DFT results

hexagonal Al4MgLa (space group P6/mmm, no. 191); r²SCAN; shear modulus: 40.2 GPa; elastic modulus: 100 GPa; Poisson's ratio ν: 0.25; density ρ: 3.52 g/cm^3; inverse volume compressibility: 66.5 GPa; universal anisotropic index: 0.41
tetragonal Ga2Ge2As (space group I4_1/amd, no. 141); r²SCAN; shear modulus: 30 GPa; elastic modulus: 78 GPa
orthorhombic Al3NdBaO7 (space group Cmm2, no. 35); r²SCAN; shear modulus: 56 GPa; elastic modulus: 145 GPa
orthorhombic Al2Ag3La (space group Cmmm, no. 65); r²SCAN; shear modulus: 44.7 GPa; elastic modulus: 115 GPa; Poisson's ratio ν: 0.29; density ρ: 7.09 g/cm^3; inverse volume compressibility: 90.2 GPa; universal anisotropic index: 0.11
orthorhombic La2NCl3 (space group Ibam, no. 72); r²SCAN; shear modulus: 13.9 GPa; elastic modulus: 38.0 GPa; Poisson's ratio ν: 0.36; density ρ: 4.46 g/cm^3; inverse volume compressibility: 45.7 GPa; universal anisotropic index: 6.1
ZrTiCo (space group P4/nmm); r²SCAN; shear modulus: 42.9 GPa; elastic modulus: 117 GPa; Poisson's ratio ν: 0.36; density ρ: 6.52 g/cm^3; inverse volume compressibility: 141 GPa; universal anisotropic index: 0.54
tetragonal CdHg2SeS2 (space group I-4m2, no. 119); r2SCAN+rVV10; shear modulus: 13 GPa; elastic modulus: 36 GPa
MoP2O7 (space group C2); r2SCAN+U; shear modulus: 50 GPa; elastic modulus: 134 GPa
tetragonal Al8Cu4Gd (space group I4/mmm, no. 139); r²SCAN; shear modulus: 73.8 GPa; elastic modulus: 182 GPa; Poisson's ratio ν: 0.23; density ρ: 5.34 g/cm^3; inverse volume compressibility: 113 GPa; universal anisotropic index: 0.03
trigonal Cu2IrMg3 (space group P-3m1, no. 164); r²SCAN; shear modulus: 44.9 GPa; elastic modulus: 117 GPa; Poisson's ratio ν: 0.30; density ρ: 7.26 g/cm^3; inverse volume compressibility: 99.1 GPa; universal anisotropic index: 3.0
triclinic C8H7Cl2N3S (space group P-1, no. 2); r2SCAN+rVV10; shear modulus: 4.2 GPa; elastic modulus: 11.4 GPa; Poisson's ratio ν: 0.34; density ρ: 1.65 g/cm^3; inverse volume compressibility: 11.1 GPa; universal anisotropic index: 10
CaAg2RuF8 (space group P2/m); r²SCAN; shear modulus: 14.8 GPa; elastic modulus: 38.4 GPa; Poisson's ratio ν: 0.30; density ρ: 4.86 g/cm^3; inverse volume compressibility: 19.6 GPa; universal anisotropic index: 4.0
ScHf2IrGeAs (space group Pmmn); r²SCAN; shear modulus: 64 GPa; elastic modulus: 166 GPa
AcVO4 (space group I41/amd); r2SCAN+U; shear modulus: 29 GPa; elastic modulus: 79 GPa
tetragonal Pd12MgLa3 (space group P4/mmm, no. 123); r²SCAN; shear modulus: 41.4 GPa; elastic modulus: 112 GPa; Poisson's ratio ν: 0.35; density ρ: 10 g/cm^3; inverse volume compressibility: 122 GPa; universal anisotropic index: 0.22
monoclinic Bi2Ba5O10 (space group Cc, no. 9); r²SCAN; shear modulus: 27.5 GPa; elastic modulus: 71.3 GPa; Poisson's ratio ν: 0.30; density ρ: 6.69 g/cm^3; inverse volume compressibility: 55.3 GPa; universal anisotropic index: 0.58